r2SCAN+rVV10 run on film of trigonal SiO2(10-10) on AlF3(0001), fit 3 finished: shortest distance across = 1.64 Å
r²SCAN run on tetragonal yttrium oxytelluride (I4/mmm, tetragonal) finished: elongation of the equilibrium shape = 1, flatness of the equilibrium shape = 1.44, share of the equilibrium shape on its main form of face = 41 %, mean surface energy of the equilibrium shape = 0.841 J/m², formation energy of a 5 nm particle = -3.123 eV per atom, sphericity of the equilibrium shape = 0.92
r2SCAN with spin–orbit coupling run on monoclinic KLiPO3F·H2O (P2_1/c, monoclinic), electrons finished: highest power factor over relaxation time (300 K) = 3.1 ×10¹⁰ W/(m K² s), highest power factor over relaxation time (600 K) = 8.8 ×10¹⁰ W/(m K² s), highest power factor over relaxation time (900 K) = 15 ×10¹⁰ W/(m K² s)
HSE run on orthorhombic thallium copper thorium selenide TlCuThSe3 (Cmcm, orthorhombic), Se vacancy, Wyckoff site 8f, x = 0, y = 0.37, z = 0.57 (remark: further charges may be stable) finished: transition level above valence band (+2/+1) = 1.16 eV, transition level below conduction band (+2/+1) = 1.10 eV, transition level above valence band (+1/0) = 1.36 eV, transition level below conduction band (+1/0) = 0.90 eV, transition level above valence band (0/-2) = 2.10 eV, transition level below conduction band (0/-2) = 0.16 eV
r²SCAN run on monoclinic Zn-Al compound Zn3Al (C2/m, monoclinic) finished: states at the Fermi level = 0.28 per eV per atom
r2SCAN+rVV10 run on film of LaP(100) on NaTlO2(10-14) finished: work of separation = 0.883 J/m², shortest distance across = 2.39 Å, interface dipole = 0.435 eV
r2SCAN+rVV10 run on rhombohedral indium aluminum arsenide InAlAs2 (R3m, rhombohedral) finished: energy above hull = 25 meV/atom, cohesive energy = 3.59 eV/atom, density = 4.79 g/cm³
PET-MAD-S 1.6 (machine-learned potential) run on K2HfH6 (P-62m) finished: elastic constant C44 = 23.77 GPa, Poisson's ratio (Hill average) = 0.222, longitudinal speed of sound in a polycrystal = 4.446 km/s, transverse speed of sound in a polycrystal = 2.657 km/s, elastic Debye temperature = 379.0 K
r2SCAN with spin–orbit coupling run on tetragonal AuBaTeF (P4/nmm, tetragonal), electrons (remark: The undoped crystal's own electrons and holes change the coefficient by 10 μV/K or more up to 10¹⁸ per cm³ at 900 K, and the second set's often at heavier doping and lower temperature too. Those values hang on the gap, and on giving electrons and holes the same relaxation time. r2SCAN usually makes a gap too narrow. HSE06 gives these bands a gap of 1.33 eV) finished: highest power factor over relaxation time (300 K) = 4.8 ×10¹⁰ W/(m K² s), highest power factor over relaxation time (600 K) = 11 ×10¹⁰ W/(m K² s), highest power factor over relaxation time (900 K) = 17 ×10¹⁰ W/(m K² s)
r²SCAN run on SnGe7SeTe7 (Cm) finished: formation energy = -0.1 eV per atom
r²SCAN run on trigonal zirconium niobium tin carbide Zr3NbSn2C2 (P3m1, trigonal) finished: reflectance (450 nm) = 48 %, reflectance (550 nm) = 47 %, reflectance (633 nm) = 46 %, reflectance (650 nm) = 47 %
r²SCAN run on Pt2Cu2Au3 (P-1) finished: states at the Fermi level = 0.33 per eV per atom
r²SCAN run on Y5Sc4Ir4 (I4/m) finished: elastic constant (C11) = 102 GPa, elastic constant (C12) = 78.1 GPa, elastic constant (C13) = 79.7 GPa, elastic constant (C33) = 115 GPa, elastic constant (C44) = 24.2 GPa, elastic constant (C66) = 16.1 GPa
r2SCAN+rVV10 run on CsCl-type stannous telluride finished: colour CIELAB (L*) = 79, colour CIELAB (a*) = -3, colour CIELAB (b*) = -12, colour CIELAB (C*) = 12
r2SCAN with HSE06 band edges run on columbite-type zinc metavanadate, Zn self-interstitial finished: emission width at 300 K (hole capture at charge +1) = 0.46 eV
r2SCAN shifted to the HSE06 gap run on Ba2CdPuO6 (P21/c) finished: refractive index at 589 nm (perpendicular to the bc plane) = 2.15, refractive index at 589 nm (along b) = 2.17, refractive index at 589 nm (along c) = 2.19
r²SCAN run on tetragonal gadolinium yttrium bismuth oxide GdYBiO2 (I4mm, tetragonal) finished: sizes of spin moments (with spin-orbit coupling, Gd) = 6.82 μB
r2SCAN+rVV10 run on cubic Ca-Ni-Bi compound CaNi4Bi12 (Im-3, cubic) finished: unscreened plasma energy of free electrons = 3.53 eV, lowest plasmon = 14.67 eV, plasmonic quality −ε1/ε2 at 633 nm = 0.32, sunlight absorbed by an opaque piece = 33 %, daylight through a 10 nm film = 19 %, mean interband ε2 from 800 to 2500 nm = 55
r2SCAN+rVV10 run on tetragonal La-Ni-Bi compound La2NiBi4 (P-4m2, tetragonal) finished: states at Fermi level with spin-orbit coupling = 0.51 per eV per atom
r²SCAN run on orthorhombic Ca-Pd-Al compound CaPd2Al5 (Immm, orthorhombic) finished: elastic constant (C44) = 45.9 GPa, elastic constant (C55) = 46.9 GPa, elastic constant (C66) = 53.7 GPa
Boltzmann equation in r2SCAN, with Hg's mass set to 114.8 run on rhombohedral InHgAsSe (R3m, rhombohedral), temperature: 300, mass of: Hg, mass: 114.8 (remark: without scattering by electrons) finished: mean lattice thermal conductivity at 300 K by the Boltzmann equation in r2SCAN, with one element's mass changed = 1.99 W/(m K), lattice thermal conductivity in its best direction at 300 K by the Boltzmann equation in r2SCAN, with one element's mass changed = 2.12 W/(m K), lattice thermal conductivity in its worst direction at 300 K by the Boltzmann equation in r2SCAN, with one element's mass changed = 1.71 W/(m K), ratio of the best direction's lattice thermal conductivity to the worst's at 300 K by the Boltzmann equation in r2SCAN, with one element's mass changed = 1.24, mean lattice thermal conductivity with one isotope of each element at 300 K by the Boltzmann equation in r2SCAN, with one element's mass changed = 1.99 W/(m K), lattice thermal conductivity along a at 300 K by the Boltzmann equation in r2SCAN, with one element's mass changed = 2.12 W/(m K)
r²SCAN run on rhombohedral Y6PoO12 (R-3, rhombohedral) finished: nearest neighbours (Po–O) = 2.05 Å, nearest neighbours (Y–O) = 2.20 Å
HSE run on CaCu2GaGe (Imm2) finished: density of states within about 0.4 eV of the Fermi level = 0.294 states/eV per atom
r2SCAN+U run on LiMo6Cl13 (P-1) finished: distance to the next valence band = 0.00 eV